Simulation summary

Ag2Sb2MnSe6 (C2/m) by r²SCAN → cell volume (Z = 2) 525.8 Å³
BaGdO (P4/nmm) by r²SCAN → cell volume V (12 atoms) 421.3 Å³
HfGeN2O (I4mm) by LDA → unit cell volume 149.1 Å³, number of atoms in the cell 10
Sr4Sb2Se (I4/mmm) by GGA-PBEsol → cell volume V (Z = 2) 530.3 Å³
AgCuCdSnSeS3 (P1) by HSE → volume of the unit cell (Z = 1) 191.3 Å³, volume per atom 23.91 Å³
Cs2Pt3Te2Se2 (Fmm2) by GGA-PBE → unit cell volume (36 atoms) 1224 Å³
YZnIn (C2/m) by PET-MAD-S 1.6 (machine-learned potential) → unit cell volume (12 atoms) 267.9 Å³
Sr2ZrSnO6 (Amm2) by MACE-MPA-0 (machine-learned potential) → unit cell volume (20 atoms) 286.9 Å³, volume per atom 14.34 Å³